First-principles data

Ag2BeGeSe4 (I-4), holes
functional: r2SCAN + SOC
remark: The undoped crystal's own electrons and holes change the coefficient by 10 μV/K or more up to 10¹⁸ per cm³ at 900 K, and the second set's often at heavier doping and lower temperature too. Those values hang on the gap, and on giving electrons and holes the same relaxation time. r2SCAN usually makes a gap too narrow. HSE06 gives these bands a gap of 1.63 eV
300 K Seebeck coefficient when doped to 1e+18 carriers per cubic centimeter: 479 μV K⁻¹
300 K Seebeck coefficient when doped to 1e+19 carriers per cubic centimeter: 292 μV K⁻¹
300 K Seebeck coefficient when doped to 1e+20 carriers per cubic centimeter: 163 μV K⁻¹
300 K Seebeck coefficient when doped to 1e+21 carriers per cubic centimeter: 98 μV K⁻¹

SrCa3Te4 (Cmmm), holes
functional: HSE06 + SOC
300 K Seebeck coefficient when doped to 1e+18 carriers per cubic centimeter: 446 μV K⁻¹
300 K Seebeck coefficient when doped to 1e+19 carriers per cubic centimeter: 253 μV K⁻¹
300 K Seebeck coefficient when doped to 1e+20 carriers per cubic centimeter: 93 μV K⁻¹
300 K Seebeck coefficient when doped to 1e+21 carriers per cubic centimeter: 25 μV K⁻¹

HgZn3Se4 (Pmn21), holes
functional: r2SCAN + SOC
300 K Seebeck coefficient when doped to 1e+18 carriers per cubic centimeter: 450 μV K⁻¹
300 K Seebeck coefficient when doped to 1e+19 carriers per cubic centimeter: 265 μV K⁻¹
300 K Seebeck coefficient when doped to 1e+20 carriers per cubic centimeter: 128 μV K⁻¹
300 K Seebeck coefficient when doped to 1e+21 carriers per cubic centimeter: 43 μV K⁻¹

BOS (P1), electrons
functional: HSE06 + SOC
300 K Seebeck coefficient when doped to 1e+18 carriers per cubic centimeter: -684 μV K⁻¹
300 K Seebeck coefficient when doped to 1e+19 carriers per cubic centimeter: -486 μV K⁻¹
300 K Seebeck coefficient when doped to 1e+20 carriers per cubic centimeter: -288 μV K⁻¹
300 K Seebeck coefficient when doped to 1e+21 carriers per cubic centimeter: -94 μV K⁻¹

Ge$_{2}$Sb$_{2}$S$_{5}$ (P-3m1), p-type carriers
functional: HSE06 + SOC
300 K Seebeck coefficient when doped to 1e+19 carriers per cubic centimeter: 53 μV K⁻¹
300 K Seebeck coefficient when doped to 1e+20 carriers per cubic centimeter: 108 μV K⁻¹

Cd$_{2}$ZnSe$_{2}$S (Cmc2$_{1}$), mobile electrons
functional: r2SCAN + SOC
300 K Seebeck coefficient when doped to 1e+18 carriers per cubic centimeter: -238 μV K⁻¹
300 K Seebeck coefficient when doped to 1e+19 carriers per cubic centimeter: -84 μV K⁻¹
300 K Seebeck coefficient when doped to 1e+20 carriers per cubic centimeter: -23 μV K⁻¹

AgCuTiTe$_{3}$ (C2/m), p-type carriers
functional: HSE06 + SOC
300 K Seebeck coefficient when doped to 1e+18 carriers per cubic centimeter: 528 μV K⁻¹
300 K Seebeck coefficient when doped to 1e+19 carriers per cubic centimeter: 330 μV K⁻¹
300 K Seebeck coefficient when doped to 1e+20 carriers per cubic centimeter: 140 μV K⁻¹
300 K Seebeck coefficient when doped to 1e+21 carriers per cubic centimeter: 35 μV K⁻¹

Sb(SeO$_{3}$)F (P2$_{1}$/m), p-type carriers
functional: r2SCAN + SOC
300 K Seebeck coefficient when doped to 1e+18 carriers per cubic centimeter: 648 μV K⁻¹
300 K Seebeck coefficient when doped to 1e+19 carriers per cubic centimeter: 450 μV K⁻¹
300 K Seebeck coefficient when doped to 1e+20 carriers per cubic centimeter: 260 μV K⁻¹
300 K Seebeck coefficient when doped to 1e+21 carriers per cubic centimeter: 119 μV K⁻¹

MgBe$_{2}$As$_{2}$ (P-3m1), mobile electrons
functional: HSE06 + SOC
300 K Seebeck coefficient when doped to 1e+18 carriers per cubic centimeter: -398 μV K⁻¹
300 K Seebeck coefficient when doped to 1e+19 carriers per cubic centimeter: -208 μV K⁻¹
300 K Seebeck coefficient when doped to 1e+20 carriers per cubic centimeter: -65 μV K⁻¹

Sr2RuH6 (Fm-3m), holes
functional: r2SCAN + SOC
remark: The holes are so heavy that they may hop rather than move in bands, which the calculation assumes
300 K Seebeck coefficient when doped to 1e+18 carriers per cubic centimeter: 801 μV K⁻¹
300 K Seebeck coefficient when doped to 1e+19 carriers per cubic centimeter: 603 μV K⁻¹
300 K Seebeck coefficient when doped to 1e+20 carriers per cubic centimeter: 405 μV K⁻¹
300 K Seebeck coefficient when doped to 1e+21 carriers per cubic centimeter: 211 μV K⁻¹

HfCoP (Pnma), p-type carriers
functional: r2SCAN + SOC
remark: The undoped crystal's own electrons and holes change the coefficient by 10 μV/K or more up to 10²¹ per cm³ at 300 K, up to 10²¹ at 600 K and up to 10²¹ at 900 K, and the second set's often at heavier doping and lower temperature too. Those values, of which some even have their sign reversed, hang on the overlap, and on giving electrons and holes the same relaxation time. r2SCAN can close a real gap. HSE06 gives these bands no gap
300 K Seebeck coefficient when doped to 1e+18 carriers per cubic centimeter: -27 μV K⁻¹
300 K Seebeck coefficient when doped to 1e+19 carriers per cubic centimeter: -25 μV K⁻¹
300 K Seebeck coefficient when doped to 1e+20 carriers per cubic centimeter: -10 μV K⁻¹
300 K Seebeck coefficient when doped to 1e+21 carriers per cubic centimeter: 69 μV K⁻¹

Cs$_{2}$HgF$_{4}$ (I4/mmm), p-type carriers
functional: r2SCAN + SOC
300 K Seebeck coefficient when doped to 1e+18 carriers per cubic centimeter: 580 μV K⁻¹
300 K Seebeck coefficient when doped to 1e+19 carriers per cubic centimeter: 383 μV K⁻¹
300 K Seebeck coefficient when doped to 1e+20 carriers per cubic centimeter: 196 μV K⁻¹
300 K Seebeck coefficient when doped to 1e+21 carriers per cubic centimeter: 123 μV K⁻¹

ZrTiO4 (P2/c), electrons
functional: HSE06 + SOC
300 K Seebeck coefficient when doped to 1e+18 carriers per cubic centimeter: -668 μV K⁻¹
300 K Seebeck coefficient when doped to 1e+19 carriers per cubic centimeter: -471 μV K⁻¹
300 K Seebeck coefficient when doped to 1e+20 carriers per cubic centimeter: -277 μV K⁻¹
300 K Seebeck coefficient when doped to 1e+21 carriers per cubic centimeter: -121 μV K⁻¹

SrNi$_{2}$S$_{4}$ (P2$_{1}$/m), p-type carriers
functional: r2SCAN + SOC
remark: The undoped crystal's own electrons and holes change the coefficient by 10 μV/K or more up to 10¹⁹ per cm³ at 600 K and up to 10²⁰ at 900 K, and the second set's often at heavier doping and lower temperature too. Those values, of which some even have their sign reversed, hang on the gap, and on giving electrons and holes the same relaxation time. r2SCAN usually makes a gap too narrow
300 K Seebeck coefficient when doped to 1e+18 carriers per cubic centimeter: 719 μV K⁻¹
300 K Seebeck coefficient when doped to 1e+19 carriers per cubic centimeter: 521 μV K⁻¹
300 K Seebeck coefficient when doped to 1e+20 carriers per cubic centimeter: 327 μV K⁻¹
300 K Seebeck coefficient when doped to 1e+21 carriers per cubic centimeter: 150 μV K⁻¹

Sc2Te3 (Fddd), holes
functional: r2SCAN + SOC
remark: The undoped crystal's own electrons and holes change the coefficient by 10 μV/K or more up to 10¹⁹ per cm³ at 300 K, up to 10²⁰ at 600 K and up to 10²⁰ at 900 K, and the second set's often at heavier doping and lower temperature too. Those values, of which some even have their sign reversed, hang on the overlap, and on giving electrons and holes the same relaxation time. r2SCAN can close a real gap. HSE06 gives these bands a gap of 0.26 eV
300 K Seebeck coefficient when doped to 1e+18 carriers per cubic centimeter: -13 μV K⁻¹
300 K Seebeck coefficient when doped to 1e+19 carriers per cubic centimeter: 26 μV K⁻¹
300 K Seebeck coefficient when doped to 1e+20 carriers per cubic centimeter: 53 μV K⁻¹

AgAuF6 (R-3), holes
functional: r2SCAN + SOC
remark: The undoped crystal's own electrons and holes change the coefficient by 10 μV/K or more up to 10¹⁸ per cm³ at 600 K and up to 10¹⁹ at 900 K, and the second set's often at heavier doping and lower temperature too. Those values hang on the gap, and on giving electrons and holes the same relaxation time. r2SCAN usually makes a gap too narrow. HSE06 gives these bands a gap of 1.39 eV
300 K Seebeck coefficient when doped to 1e+18 carriers per cubic centimeter: 720 μV K⁻¹
300 K Seebeck coefficient when doped to 1e+19 carriers per cubic centimeter: 522 μV K⁻¹
300 K Seebeck coefficient when doped to 1e+20 carriers per cubic centimeter: 325 μV K⁻¹
300 K Seebeck coefficient when doped to 1e+21 carriers per cubic centimeter: 140 μV K⁻¹

Ba$_{4}$AgAuO$_{6}$ (Cmcm), p-type carriers
functional: r2SCAN + SOC
300 K Seebeck coefficient when doped to 1e+18 carriers per cubic centimeter: 552 μV K⁻¹
300 K Seebeck coefficient when doped to 1e+19 carriers per cubic centimeter: 355 μV K⁻¹
300 K Seebeck coefficient when doped to 1e+20 carriers per cubic centimeter: 172 μV K⁻¹
300 K Seebeck coefficient when doped to 1e+21 carriers per cubic centimeter: 50 μV K⁻¹

Si2BP (I-42d), holes
functional: r2SCAN + SOC
remark: The undoped crystal's own electrons and holes change the coefficient by 10 μV/K or more up to 10¹⁸ per cm³ at 600 K and up to 10¹⁹ at 900 K, and the second set's often at heavier doping and lower temperature too. Those values hang on the gap, and on giving electrons and holes the same relaxation time. r2SCAN usually makes a gap too narrow. HSE06 gives these bands a gap of 0.93 eV
300 K Seebeck coefficient when doped to 1e+18 carriers per cubic centimeter: 488 μV K⁻¹
300 K Seebeck coefficient when doped to 1e+19 carriers per cubic centimeter: 294 μV K⁻¹
300 K Seebeck coefficient when doped to 1e+20 carriers per cubic centimeter: 131 μV K⁻¹
300 K Seebeck coefficient when doped to 1e+21 carriers per cubic centimeter: 44 μV K⁻¹

21R-SiC (R3m), electrons
functional: r2SCAN + SOC
300 K Seebeck coefficient when doped to 1e+18 carriers per cubic centimeter: -534 μV K⁻¹
300 K Seebeck coefficient when doped to 1e+19 carriers per cubic centimeter: -336 μV K⁻¹
300 K Seebeck coefficient when doped to 1e+20 carriers per cubic centimeter: -140 μV K⁻¹
300 K Seebeck coefficient when doped to 1e+21 carriers per cubic centimeter: -36 μV K⁻¹

BiGaO$_{3}$ (R3c), p-type carriers
functional: HSE06 + SOC
300 K Seebeck coefficient when doped to 1e+18 carriers per cubic centimeter: 728 μV K⁻¹
300 K Seebeck coefficient when doped to 1e+19 carriers per cubic centimeter: 530 μV K⁻¹
300 K Seebeck coefficient when doped to 1e+20 carriers per cubic centimeter: 335 μV K⁻¹
300 K Seebeck coefficient when doped to 1e+21 carriers per cubic centimeter: 158 μV K⁻¹

Ba$_{2}$YGaS$_{5}$ (P-1), p-type carriers
functional: HSE06 + SOC
300 K Seebeck coefficient when doped to 1e+18 carriers per cubic centimeter: 504 μV K⁻¹
300 K Seebeck coefficient when doped to 1e+19 carriers per cubic centimeter: 309 μV K⁻¹
300 K Seebeck coefficient when doped to 1e+20 carriers per cubic centimeter: 136 μV K⁻¹
300 K Seebeck coefficient when doped to 1e+21 carriers per cubic centimeter: 44 μV K⁻¹

ordered W$_{0.25}$Mo$_{0.75}$Te$_{0.5}$Se$_{1.5}$ (P3m1), p-type carriers
functional: HSE06 + SOC
300 K Seebeck coefficient when doped to 1e+18 carriers per cubic centimeter: 562 μV K⁻¹
300 K Seebeck coefficient when doped to 1e+19 carriers per cubic centimeter: 365 μV K⁻¹
300 K Seebeck coefficient when doped to 1e+20 carriers per cubic centimeter: 171 μV K⁻¹

antiperovskite Mg$_{3}$BiN, mobile electrons
functional: HSE06 + SOC
300 K Seebeck coefficient when doped to 1e+18 carriers per cubic centimeter: -391 μV K⁻¹
300 K Seebeck coefficient when doped to 1e+19 carriers per cubic centimeter: -202 μV K⁻¹
300 K Seebeck coefficient when doped to 1e+20 carriers per cubic centimeter: -64 μV K⁻¹

Cs$_{2}$NiF$_{6}$ (caesium hexafluoronickelate(IV)) (Fm-3m), mobile electrons
functional: HSE06 + SOC
remark: The electrons are so heavy that they may hop rather than move in bands, which the calculation assumes
300 K Seebeck coefficient when doped to 1e+18 carriers per cubic centimeter: -766 μV K⁻¹
300 K Seebeck coefficient when doped to 1e+19 carriers per cubic centimeter: -567 μV K⁻¹
300 K Seebeck coefficient when doped to 1e+20 carriers per cubic centimeter: -369 μV K⁻¹
300 K Seebeck coefficient when doped to 1e+21 carriers per cubic centimeter: -174 μV K⁻¹